Task: estimate the r2SCAN with spin-orbit coupling, self-consistent result for Fe5OsAl2 in No. 115.
Answer: magnetic anisotropy energy density K calculated self-consistently with r²SCAN 0.77 MJ/m³ and magnetocrystalline anisotropy energy per magnetic site in r2SCAN with self-consistent spin-orbit coupling 0.095 meV